Computed values

When Ba₃Te₂O₉ (space group R3̄c, No. 167) is calculated with r²SCAN, the rms atomic displacement of barium per Cartesian direction at 0 K is 0.041 angstrom, the rms atomic displacement of tellurium per Cartesian direction at 0 K is 0.033 angstrom and the rms atomic displacement of oxygen per Cartesian direction at 0 K is 0.061 angstrom.
When mercury(II) molybdate (HgMoO₄) (space group C2/c, No. 15) is calculated with r²SCAN, the rms atomic displacement of mercury per Cartesian direction at 0 K is 0.035 angstrom, the rms atomic displacement of molybdenum per Cartesian direction at 0 K is 0.035 angstrom and the rms atomic displacement of oxygen per Cartesian direction at 0 K is 0.063 angstrom.
When ordered Ga₀.₇₅Al₀.₂₅P (space group I4̄2m, No. 121) is calculated with r²SCAN, the rms atomic displacement of gallium per Cartesian direction at 0 K is 0.042 angstrom, the rms atomic displacement of aluminum per Cartesian direction at 0 K is 0.050 angstrom and the rms atomic displacement of phosphorus per Cartesian direction at 0 K is 0.047 angstrom.
We ran r²SCAN on Co₂VScSb₂ (space group Pmn2₁, No. 31) and found that its rms atomic displacement of scandium per Cartesian direction at 0 K is 0.042 angstrom, its rms atomic displacement of vanadium per Cartesian direction at 0 K is 0.040 angstrom, its rms atomic displacement of cobalt per Cartesian direction at 0 K is 0.038 angstrom and its rms atomic displacement of antimony per Cartesian direction at 0 K is 0.032 angstrom.